Computed values

formula; space group; method; result
SmCuO2; R-3m; MACE-MPA-0 (machine-learned potential); "volume of the unit cell (hexagonal axes) 202.0 Å³; number of formula units Z 3; volume per atom 16.83 Å³"
ScAgCaN2; R3m, #160; PBE; "volume of the unit cell (hexagonal axes) 232.7 Å³; number of formula units Z 3; volume per atom 15.52 Å³"
ReW3S7Te; P3m1; SCAN+rVV10; "volume of the unit cell 226.6 Å³; number of formula units Z 1; volume per atom 18.88 Å³"
TiZrN2; P-6m2; PBEsol; volume of the unit cell (4 atoms) 42.28 Å³
RhPdCaGeP; C2, #5; r2SCAN; volume of the unit cell (10 atoms) 171.5 Å³
La3Si2; P4/mbm, #127; PBEsol; "volume of the unit cell 267.5 Å³; number of atoms in the cell 10"
BaAg2AlSe4; I222; PBEsol; "volume of the unit cell 397.6 Å³; number of formula units Z 2; volume per atom 24.85 Å³"
Sr4CaZn; P4/mmm; LDA; "volume of the unit cell 226.2 Å³; number of atoms in the cell 6; volume per atom 37.70 Å³"